First-principles data

GGA-PBEsol predicts that monoclinic Ga8Si3GeO4 (space group C2) has a volume of the unit cell (32 atoms) of 531.7 Å³.

r2SCAN+rVV10 predicts that monoclinic AlCdAgTe3 (space group Cc) has a volume of the unit cell of 760.1 Å³ and a number of atoms in the cell of 24.

r²SCAN predicts that cubic ZnPtAuSc (space group F-43m) has a volume of the unit cell of 265.9 Å³ and a number of formula units Z of 4.

r2SCAN+rVV10 predicts that tetragonal BeP2O4F4 (space group I-42d) has a volume of the unit cell of 1105 Å³ and a number of atoms in the cell of 44.

r²SCAN predicts that monoclinic La4N2S (space group C2/m) has a volume of the unit cell of 337.4 Å³ and a number of formula units Z of 2.

GGA-PBEsol predicts that cubic NiW3 (space group Pm-3m) has a volume of the unit cell (4 atoms) of 57.68 Å³.

r²SCAN gives monoclinic PtLaO3 (space group C2/m) a volume of the unit cell of 272.2 Å³ and a number of atoms in the cell of 20.

r²SCAN gives hexagonal CuLi2N (space group P6_3/mmc) a volume of the unit cell (8 atoms) of 71.60 Å³.

PET-OMat-S (machine-learned potential) gives tetragonal ScCaBa2Sb2 (space group P-4m2) a volume of the unit cell (Z = 1) of 215.0 Å³ and a volume per atom of 35.84 Å³.

GGA-PBE predicts that monoclinic WZnSr2O6 has a volume of the unit cell of 259.1 Å³ and a number of atoms in the cell of 20.

r²SCAN predicts that monoclinic Zn3Ga2Se6O18 (space group P2_1/c) has a volume of the unit cell (58 atoms) of 780.7 Å³.

r²SCAN gives rhombohedral SrB2S4 (space group R-3) a volume of the unit cell (hexagonal axes) of 1423 Å³ and a number of formula units Z of 9.

r²SCAN predicts that orthorhombic InAg5Ca6 (space group Cmmm) has a volume of the unit cell of 615.4 Å³ and a number of atoms in the cell of 24.

GGA-PBE gives tetragonal Ba2BC2 (space group I4/mmm) a volume of the unit cell of 213.2 Å³, a number of formula units Z of 2 and a volume per atom of 21.32 Å³.

GGA-PBEsol gives tetragonal Li4Pt2Ba (space group I4/mmm) a volume of the unit cell (Z = 2) of 238.0 Å³.

r2SCAN+SOC gives tetragonal Ru2TaV3 (space group P4/mmm) a volume of the unit cell of 84.39 Å³ and a number of formula units Z of 1.

GGA-PBE gives rock-salt VO (space group Fm-3m) a volume of the unit cell of 73.04 Å³, a number of atoms in the cell of 8 and a volume per atom of 9.130 Å³.

GGA-PBE predicts that rhombohedral PdNi (space group R-3m) has a volume of the unit cell (hexagonal axes, 6 atoms) of 80.12 Å³.

GGA-PBE gives BaMgTiO4 (space group Cc) a volume of the unit cell (Z = 4) of 474.9 Å³.

SOGGA gives tetragonal HgCd4SeTe4 (space group I-4m2) a volume of the unit cell (20 atoms) of 652.6 Å³.

HSE predicts that triclinic Ru4SbAs3S4 (space group P1) has a volume of the unit cell (12 atoms) of 197.8 Å³.

r²SCAN predicts that orthorhombic Ru2Mg3O7 (space group Cmc2_1) has a volume of the unit cell (48 atoms) of 493.4 Å³.

RPBE gives orthorhombic FeYO3 (space group Pnma) a volume of the unit cell of 235.2 Å³ and a number of atoms in the cell of 20.

r²SCAN predicts that tetragonal PbTl2Sr (space group P4/mmm) has a volume of the unit cell of 122.7 Å³ and a number of formula units Z of 1.